First-principles data

r2SCAN gives Al2 La1 O6 Sc1 in P4/mmm a hole effective mass m_h* harmonically averaged over directions of 0.787 mₑ. r2SCAN gives Au1 O2 Sb1 in C2/m a hole effective mass m_h* harmonically averaged over directions of 1.700 mₑ. r2SCAN gives Li1 S2 Y1 in P2/m a hole effective mass m_h* harmonically averaged over directions of 0.670 mₑ. r2SCAN gives Ag2 B2 S1 Se3 in C2 (C2 order with 33% unlike pairs) (remark: doubtful) a hole effective mass m_h* harmonically averaged over directions of 0.822 mₑ. mBEEF gives Au1 O4 Sb1 in I-4 a hole effective mass m_h* harmonically averaged over directions of 2.484 mₑ. LDA gives Cl1 O1 Sc1 in C2/m a hole effective mass m_h* harmonically averaged over directions of 1.279 mₑ. PBEsol gives As1 Mg2 P7 in P1 (remark: doubtful: the gap is so narrow that the bands may be inverted) a hole effective mass m_h* harmonically averaged over directions of 0.312 mₑ. r2SCAN predicts that Ag1 Cu1 Sc2 Se4 in I-42m has a hole effective mass m_h* harmonically averaged over directions of 1.242 mₑ. rSCAN gives CaGeCl4 in C2/m a hole effective mass m_h* harmonically averaged over directions of 1.177 mₑ. r2SCAN gives Ba3RhC3N3 in P63/m a hole effective mass m_h* harmonically averaged over directions of 1.409 mₑ. SCAN predicts that Ba1 Pb4 Se5 in Immm (remark: doubtful) has a hole effective mass m_h* harmonically averaged over directions of 0.265 mₑ. r2SCAN predicts that B1 Ga2 P3 in Imm2 has a hole effective mass m_h* harmonically averaged over directions of 0.245 mₑ. SCAN+rVV10 predicts that Al3 As2 Cu1 S2 in P-4m2 has a hole effective mass m_h* harmonically averaged over directions of 0.555 mₑ. PBEsol+D3 predicts that Al1 B1 Bi2 Ca2 O8 in Cm (remark: doubtful) has a hole effective mass m_h* harmonically averaged over directions of 1.499 mₑ. r2SCAN predicts that NaH3N3C3O3Cl in R3m (remark: doubtful) has a hole effective mass m_h* harmonically averaged over directions of 7.156 mₑ. r2SCAN predicts that Al1 As1 In1 P1 in P3m1 has a hole effective mass m_h* harmonically averaged over directions of 0.237 mₑ.